First-principles data

r²SCAN run on Al1 Hf4 Rh1 in I422, No. 97 finished: first-neighbor distance r(Rh–Al) = 2.64 angstrom, first-neighbor distance r(Hf–Al) = 2.84 angstrom
r2SCAN+U+rVV10 run on Ag1 Br6 Co2 Cs1 in C2/c, No. 15 finished: net spin moment = 0.0 μ_B/atom
r2SCAN+rVV10 with HSE06 band edges run on TlCuThSe3 in Cmcm, Y on Th's site finished: (0/1−) thermodynamic transition level above the valence band edge = 0.03 eV, (0/1−) thermodynamic transition level below the conduction band edge = 2.23 eV
r2SCAN+U run on At1 Fe1 Na2 O6 in P2_1/c, No. 14 finished: VB1–VB2 splitting in the spin channel of the VBM = 0.10 eV
r²SCAN run on Ba1 N4 in P-1, No. 2 finished: elastic stiffness C44 = 20.6 GPa, elastic stiffness C55 = 39.7 GPa, elastic stiffness C66 = 9.8 GPa, elastic stiffness C14 = -0.6 GPa, elastic stiffness C15 = -10.9 GPa, elastic stiffness C16 = 1.6 GPa
r²SCAN run on Co1 Pt12 Zn3 in P4/mmm, No. 123 finished: largest magnetic moment from the spin density integrated over an atomic sphere = 2.34 Bohr magnetons
PBEsol run on Gd1 O2 Rb1 in R-3m, No. 166 finished: minimum optical phonon frequency ω_min at the Γ point (imaginary modes negative) = -77.18 cm-1
r2SCAN + spin-orbit coupling run on ordered GeTe0.875Se0.125 in R3m, No. 160, n-type conduction (remark: The undoped crystal's own electrons and holes change the coefficient by 10 μV/K or more up to 10¹⁹ per cm³ at 600 K and up to 10¹⁹ at 900 K, and the second set's often at heavier doping and lower temperature too. Those values, of which some even have their sign reversed, hang on the gap, and on giving electrons and holes the same relaxation time. r2SCAN usually makes a gap too narrow. HSE06 gives these bands a gap of 0.52 eV) finished: maximum power factor per unit relaxation time (PF/τ) at 300 K = 20 ×10¹⁰ W/(m K² s), maximum power factor per unit relaxation time (PF/τ) at 600 K = 73 ×10¹⁰ W/(m K² s), maximum power factor per unit relaxation time (PF/τ) at 900 K = 140 ×10¹⁰ W/(m K² s)
r²SCAN run on wurtzite boron phosphide, +2.25% biaxial strain in the (11-20) plane, other dimensions held finished: minimum optical phonon frequency ω_min at the Γ point (imaginary modes negative) = 226.2 cm-1
r²SCAN run on Rh1 Ti6 Zn1 in Pm-3, No. 200 finished: magnetization = 0.35 T, DOS spin polarization at EF = -16 %
MS-PBEl run on Ir2 Mn1 Sn1 in Fm-3m, No. 225 finished: net spin moment = 1.2 μ_B/atom
r²SCAN run on Cu1 Ga2 Mn1 in P4/mmm, No. 123 finished: formation energy = -0.1 eV/atom